## Sr4NiFe3O12 [Im-3m]
r2SCAN+U results
electrons per atom (filled shells, Ni 3d): 8.0
band centre from the Fermi level (filled shells, Ni 3d): -3.59 eV
electrons per atom (filled shells, Fe 3d): 5.6
band centre from the Fermi level (filled shells, Fe 3d): -5.78 eV
electrons per atom (filled shells, O 2p): 5.1
band centre from the Fermi level (filled shells, O 2p): -2.39 eV

## ZnFeO3 [P-1]
r2SCAN+U results
electrons per atom (filled shells, Zn 3d): 9.9
band centre from the valence band top (filled shells, Zn 3d): -4.76 eV
electrons per atom (filled shells, Fe 3d): 5.6
band centre from the valence band top (filled shells, Fe 3d): -5.67 eV
electrons per atom (filled shells, O 2p): 5.1
band centre from the valence band top (filled shells, O 2p): -3.09 eV

## In2WO6 [P4_2/mnm]
r2SCAN results
electrons per atom (filled shells, O 2p): 4.9
band centre from the valence band top (filled shells, O 2p): -2.47 eV

## K3CoO3 [P6_3/m]
r2SCAN+U results
electrons per atom (filled shells, K 3p): 6.0
band centre from the valence band top (filled shells, K 3p): -12.86 eV
electrons per atom (filled shells, Co 3d): 6.9
band centre from the valence band top (filled shells, Co 3d): -4.26 eV
electrons per atom (filled shells, O 2p): 5.2
band centre from the valence band top (filled shells, O 2p): -1.82 eV

## C18H18ClFeN [P-1]
r2SCAN+rVV10 results
electrons per atom (filled shells, C 2p): 2.8
band centre from the valence band top (filled shells, C 2p): -5.41 eV
electrons per atom (filled shells, Cl 3p): 5.1
band centre from the valence band top (filled shells, Cl 3p): -4.18 eV

## Rb4La3YS8 [R-3m]
r2SCAN+rVV10 results
electrons per atom (filled shells, Rb 4p): 6.0
band centre from the valence band top (filled shells, Rb 4p): -9.83 eV
electrons per atom (filled shells, La 5d): 1.7
electrons per atom (filled shells, La 4f): 0.2
band centre from the valence band top (filled shells, La 4f): -0.59 eV
electrons per atom (filled shells, Y 4d): 1.7

## K3CaPu2O6 [C2/m]
r2SCAN+U results
electrons per atom (filled shells, K 3p): 5.9
band centre from the Fermi level (filled shells, K 3p): -15.02 eV
electrons per atom (filled shells, Pu 6d): 1.4
band centre from the Fermi level (filled shells, Pu 6d): -4.54 eV
electrons per atom (filled shells, Pu 5f): 5.0
band centre from the Fermi level (filled shells, Pu 5f): -1.84 eV

## Sr2Rh2ZnIn [Ibam]
r2SCAN results
electrons per atom (filled shells, Rh 4d): 8.9
band centre from the Fermi level (filled shells, Rh 4d): -1.79 eV
electrons per atom (filled shells, Zn 3d): 10
band centre from the Fermi level (filled shells, Zn 3d): -7.04 eV
electrons per atom (filled shells, In 5s): 1.3
band centre from the Fermi level (filled shells, In 5s): -5.87 eV

## La3MgN3 [P4/mmm]
r2SCAN results
electrons per atom (filled shells, La 5d): 1.6
band centre from the Fermi level (filled shells, La 5d): -2.23 eV
electrons per atom (filled shells, La 4f): 0.2
band centre from the Fermi level (filled shells, La 4f): -1.97 eV
electrons per atom (filled shells, N 2p): 4.1
band centre from the Fermi level (filled shells, N 2p): -2.34 eV

## Y4GeSb2Se [P2/m]
r2SCAN+rVV10 results
electrons per atom (filled shells, Sb 5s): 1.5
band centre from the Fermi level (filled shells, Sb 5s): -9.19 eV
electrons per atom (filled shells, Sb 5p): 3.9
band centre from the Fermi level (filled shells, Sb 5p): -2.27 eV
electrons per atom (filled shells, Se 4p): 4.7
band centre from the Fermi level (filled shells, Se 4p): -4.32 eV

## Np2NCl3 [C2/m]
r2SCAN+U results
electrons per atom (filled shells, Cl 3p): 5.3
band centre from the valence band top (filled shells, Cl 3p): -4.67 eV

## Fr4Sb2Se5 [Cm]
r2SCAN+rVV10 results
electrons per atom (filled shells, Sb 5s): 1.7
band centre from the valence band top (filled shells, Sb 5s): -8.51 eV
electrons per atom (filled shells, Sb 5p): 2.7
electrons per atom (filled shells, Se 4p): 4.9
band centre from the valence band top (filled shells, Se 4p): -1.26 eV

## Bi8S3 [R-3m]
r2SCAN+rVV10 results
electrons per atom (filled shells, Bi 6s): 1.9
band centre from the Fermi level (filled shells, Bi 6s): -10.86 eV
electrons per atom (filled shells, Bi 6p): 2.9
band centre from the Fermi level (filled shells, Bi 6p): -2.92 eV
electrons per atom (filled shells, S 3p): 4.6
band centre from the Fermi level (filled shells, S 3p): -3.62 eV

## BaGaAlSe4 [P4/nbm]
r2SCAN+rVV10 results
electrons per atom (filled shells, Ba 5p): 6.0
band centre from the valence band top (filled shells, Ba 5p): -12.05 eV
electrons per atom (filled shells, Ga 4s): 1.0
band centre from the valence band top (filled shells, Ga 4s): -6.49 eV
electrons per atom (filled shells, Ga 4p): 1.7
electrons per atom (filled shells, Al 3p): 1.7

## Ca3Fe2O5Br2 [I4/mmm]
r2SCAN+U+rVV10 results
electrons per atom (filled shells, Fe 3d): 5.7
band centre from the valence band top (filled shells, Fe 3d): -5.48 eV
electrons per atom (filled shells, O 2p): 5.3
band centre from the valence band top (filled shells, O 2p): -2.81 eV
electrons per atom (filled shells, Br 4p): 5.7
band centre from the valence band top (filled shells, Br 4p): -2.24 eV

## Sr2MnGaO5 [Fmmm]
r2SCAN+U results
electrons per atom (filled shells, Mn 3d): 4.9
band centre from the valence band top (filled shells, Mn 3d): -3.33 eV
electrons per atom (filled shells, Ga 4s): 0.5
band centre from the valence band top (filled shells, Ga 4s): -4.97 eV
electrons per atom (filled shells, Ga 4p): 0.8
band centre from the valence band top (filled shells, Ga 4p): -2.74 eV

## YbAuSi [Imm2]
r2SCAN results
electrons per atom (filled shells, Yb 5d): 2.0
band centre from the Fermi level (filled shells, Yb 5d): -4.16 eV
electrons per atom (filled shells, Yb 4f): 13.7
band centre from the Fermi level (filled shells, Yb 4f): -0.38 eV
electrons per atom (filled shells, Au 5d): 9.5
band centre from the Fermi level (filled shells, Au 5d): -5.69 eV

## Ba2Sn(OH)8 [P2_1/c]
r2SCAN results
electrons per atom (filled shells, O 2p): 5.1
band centre from the valence band top (filled shells, O 2p): -2.02 eV
electrons per atom (filled shells, H 1s): 0.3
band centre from the valence band top (filled shells, H 1s): -4.85 eV

## Ca2NiC4 [Ibam]
r2SCAN results
electrons per atom (filled shells, Ni 3d): 8.8
band centre from the valence band top (filled shells, Ni 3d): -2.06 eV
electrons per atom (filled shells, C 2p): 3.4
band centre from the valence band top (filled shells, C 2p): -4.80 eV